Computed values

r2SCAN+rVV10 with dielectric-dependent hybrid r2SCAN band edges run on cubic ZnS (110) deposited on cubic Si (110), lattice match 2 (remark: this method missed its lab check) finished: VBO (ZnS relative to Si) = -2.07 eV, CBO (ZnS relative to Si) = 0.78 eV; vs lab value: the interface of Si with ZnS: valence band offset = 0.7 eV (in size, (111) face)